Simulation summary

Q: What does PBEsol give for Ga2SnBi2 (I4/mmm)?
A: The volume of the conventional unit cell is 255.2 Å³ and the number of formula units Z is 2.

Task: estimate the SevenNet-0 (machine-learned potential) result for the magnesium beryllium zinc oxide MgBeZn2O4 (P3m1).
Answer: unit cell volume (8 atoms) 88.39 Å³

Q: What does r2SCAN+rVV10 give for sodium metaborate (NaBO2) (Cmc2_1)?
A: The cell volume V (Z = 4) is 199.8 Å³.

Q: What does r2SCAN give for the magnesium palladium oxide Mg2PdO4 (P4_122)?
A: The unit cell volume (28 atoms) is 303.8 Å³.